Task: estimate the r2SCAN+rVV10 result for Sr2HgSbP (space group Cmc21, No. 36).
Answer: cell volume 592.6 Å³ and number of atoms in the cell 20

Q: What does rev-vdW-DF2 give for WTaNbMo3 (space group Cmm2)?
A: The conventional cell volume (12 atoms) is 195.9 Å³.

Q: What does r2SCAN give for K2AuCuS2 (space group C2/m, No. 12)?
A: The unit-cell volume (12 atoms) is 347.1 Å³.

Q: What does HSE06 give for MgZrTiO5 (space group Cmc21, No. 36)?
A: The unit cell volume is 394.4 Å³ and the number of formula units Z is 4.

Q: What does r2SCAN+rVV10 give for Zn2Sc2S5 (space group Cm, No. 8)?
A: The volume of the unit cell is 2192 Å³ and the number of atoms in the cell is 108.

Q: What does r2SCAN+SOC give for ScTaP2 (space group I41/amd, No. 141)?
A: The cell volume V is 272.0 Å³, the number of formula units Z is 4 and the volume per atom is 17.00 Å³.

Task: estimate the r2SCAN result for L12 TaCo3 (space group Pm-3m, No. 221).
Answer: cell volume 46.67 Å³ and number of formula units Z 1

Q: What does PET-MAD-S 1.6 (machine-learned potential) give for TaNbP2 (space group Imm2, No. 44)?
A: The unit cell volume is 126.8 Å³, the number of atoms in the cell is 8 and the volume per atom is 15.85 Å³.

Task: estimate the PET-OMat-S (machine-learned potential) result for TiFe2Si (space group Fm-3m, No. 225).
Answer: volume of the unit cell 183.8 Å³ and number of atoms in the cell 16

Task: estimate the PBEsol result for AgTaP2 (space group R-3m, No. 166).
Answer: unit cell volume (hexagonal axes, Z = 3) 198.2 Å³

Task: estimate the r2SCAN result for Na3Ag4F8 (space group C2/m, No. 12).
Answer: cell volume V 430.5 Å³ and number of formula units Z 2

Q: What does r2SCAN give for LaAl3O6 (space group C2/m, No. 12)?
A: The cell volume (20 atoms) is 235.4 Å³ and the volume per atom is 11.77 Å³.

Task: estimate the LDA result for Co3AgC (space group Pm-3m, No. 221).
Answer: volume of the unit cell (Z = 1) 51.94 Å³

Q: What does N12 give for CoSi (space group C2/m, No. 12)?
A: The volume of the conventional unit cell (16 atoms) is 183.5 Å³ and the volume per atom is 11.47 Å³.

Q: What does r2SCAN give for Mo2CoNiGe2 (space group Pmc21, No. 26)?
A: The cell volume V (12 atoms) is 160.1 Å³.

Task: estimate the HSE06 result for Fe5CoRh2 (space group I4/mmm, No. 139).
Answer: volume of the unit cell 205.7 Å³ and number of formula units Z 2

Task: estimate the r2SCAN+SOC result for MgZnSn2As4 (space group I-4, No. 82).
Answer: unit cell volume 423.2 Å³ and number of atoms in the cell 16

Task: estimate the MACE-MPA-0 (machine-learned potential) result for BiSeCl (space group Pnma).
Answer: unit cell volume 365.9 Å³ and number of formula units Z 4

Q: What does optB86b-vdW give for Fr4ZnAsP (space group R3m, No. 160)?
A: The unit cell volume (hexagonal axes, 21 atoms) is 941.0 Å³.

Q: What does PBEsol give for KNaBeGeCl6 (space group R3) (remark: doubtful)?
A: The cell volume (hexagonal axes, Z = 3) is 813.6 Å³.

Q: What does r2SCAN give for ScHfO2 (space group P63/mmc, No. 194)?
A: The unit cell volume (Z = 2) is 91.05 Å³.

Task: estimate the LDA result for SnTe2 (space group R-3m, No. 166).
Answer: cell volume (hexagonal axes, Z = 3) 264.7 Å³

Q: What does PET-OMAD-S (machine-learned potential) give for NbSe2 (space group P63/mmc, No. 194)?
A: The cell volume (Z = 2) is 145.1 Å³.

Q: What does LDA give for Sn2TeSe (space group P4/mmm, No. 123)?
A: The unit cell volume (4 atoms) is 114.4 Å³.